Simulation summary

Calculations on C15H22O2 in C2 with r2SCAN+rVV10 shifted to the HSE06 gap yield a refractive index in the long-wavelength limit of 1.66, an electronic contribution to the dielectric constant of 2.77, a n(589 nm) of 1.69, a long-wavelength Δn of 0.096, an optical birefringence at 589 nm of 0.117 and an Abbe no. of 33.
With r2SCAN+U shifted to the HSE06 gap, we obtain for FeO6ScSr3 in R-3c a refractive index in the long-wavelength limit of 1.97, an electronic contribution to the dielectric constant of 3.86, a n(589 nm) of 2.01, a long-wavelength Δn of 0.101, an optical birefringence at 589 nm of 0.116 and an Abbe no. of 27.
Calculations on BiKMn in P4/nmm with r2SCAN+rVV10 shifted to the HSE06 gap yield a refractive index in the long-wavelength limit of 3.03, an electronic contribution to the dielectric constant of 9.17, a n(589 nm) of 3.78, a long-wavelength Δn of 0.239, an optical birefringence at 589 nm of 0.338 and a direct-transition absorption onset at α = 1 × 10⁴ cm⁻¹ of 1.26 eV.
Calculations on Cl6LiRb2Ti in C2/m with r2SCAN+U+rVV10 shifted to the HSE06 gap yield a refractive index in the long-wavelength limit of 1.74, an electronic contribution to the dielectric constant of 3.04, a n(589 nm) of 1.78, a long-wavelength Δn of 0.026, an optical birefringence at 589 nm of 0.031 and an Abbe no. of 30.
With r2SCAN+rVV10 shifted to the HSE06 gap, we obtain for NaAgPb2Cl6 in R3 a refractive index in the long-wavelength limit of 1.93, an electronic contribution to the dielectric constant of 3.72, a n(589 nm) of 1.98, a long-wavelength Δn of 0.038, an optical birefringence at 589 nm of 0.043 and an Abbe no. of 25.
Calculations on BaK2O7Pu2 in I4/mmm with r2SCAN shifted to the HSE06 gap yield a refractive index in the long-wavelength limit of 2.04, an electronic contribution to the dielectric constant of 4.15, a n(589 nm) of 2.13, a long-wavelength Δn of 0.096, an optical birefringence at 589 nm of 0.144 and a direct-transition absorption onset at α = 1 × 10⁴ cm⁻¹ of 2.70 eV.
Calculations on SrV2(PO4)2·2H2O in C2/m with r2SCAN+U shifted to the HSE06 gap yield a refractive index in the long-wavelength limit of 1.72, an electronic contribution to the dielectric constant of 2.96, a n(589 nm) of 1.74, a long-wavelength Δn of 0.025, an optical birefringence at 589 nm of 0.032 and an Abbe no. of 54.
With r2SCAN+rVV10 shifted to the HSE06 gap, we obtain for Cs2H2Po in C2/c a refractive index in the long-wavelength limit of 2.00, an electronic contribution to the dielectric constant of 3.98, a n(589 nm) of 2.14, a long-wavelength Δn of 0.024, an optical birefringence at 589 nm of 0.033 and an Abbe no. of 9.0.
Calculations on Li2MnS4Si in Pna21 with r2SCAN shifted to the HSE06 gap yield a refractive index in the long-wavelength limit of 2.06, an electronic contribution to the dielectric constant of 4.23, a n(589 nm) of 2.12, a long-wavelength Δn of 0.024, an optical birefringence at 589 nm of 0.029 and an Abbe no. of 25.
With r2SCAN+rVV10 shifted to the HSE06 gap, we obtain for I6LaPr in Amm2 a refractive index in the long-wavelength limit of 2.29, an electronic contribution to the dielectric constant of 5.25, a n(589 nm) of 2.42, a long-wavelength Δn of 0.111, an optical birefringence at 589 nm of 0.139 and an Abbe no. of 13.
With r2SCAN+U shifted to the HSE06 gap, we obtain for Na3O12U4 in R-3 a refractive index in the long-wavelength limit of 2.03, an electronic contribution to the dielectric constant of 4.13, a n(589 nm) of 2.09, a long-wavelength Δn of 0.001, an optical birefringence at 589 nm of 0.001 and an Abbe no. of 25.
Calculations on CuGe4O12Tb2 in P-1 with r2SCAN shifted to the HSE06 gap yield a refractive index in the long-wavelength limit of 1.74, an electronic contribution to the dielectric constant of 3.03, a n(589 nm) of 1.76, a long-wavelength Δn of 0.066, an optical birefringence at 589 nm of 0.071 and an Abbe no. of 56.
With r2SCAN shifted to the HSE06 gap, we obtain for Ca3Ga2N4 in C2/m a refractive index in the long-wavelength limit of 2.31, an electronic contribution to the dielectric constant of 5.32, a n(589 nm) of 2.47, a long-wavelength Δn of 0.236, an optical birefringence at 589 nm of 0.285 and a direct-transition absorption onset at α = 1 × 10⁴ cm⁻¹ of 2.35 eV.
With r2SCAN+U shifted to the HSE06 gap, we obtain for Ba6Co5O24Si6Zn in P1 a refractive index in the long-wavelength limit of 1.73, an electronic contribution to the dielectric constant of 3.01, a n(589 nm) of 1.76, a long-wavelength Δn of 0.012, an optical birefringence at 589 nm of 0.013 and an Abbe no. of 46.
Calculations on FrNbF6 in P42/mcm with r2SCAN shifted to the HSE06 gap yield a refractive index in the long-wavelength limit of 1.48, an electronic contribution to the dielectric constant of 2.19, a n(589 nm) of 1.49, a long-wavelength Δn of 0.000, an optical birefringence at 589 nm of 0.000 and an Abbe no. of 59.
With r2SCAN shifted to the HSE06 gap, we obtain for SrNiPaS3 in Cmcm a refractive index in the long-wavelength limit of 3.59, an electronic contribution to the dielectric constant of 12.9, a n(589 nm) of 3.45, a long-wavelength Δn of 0.877, an optical birefringence at 589 nm of 1.843 and a direct-transition absorption onset at α = 1 × 10⁴ cm⁻¹ of 0.69 eV.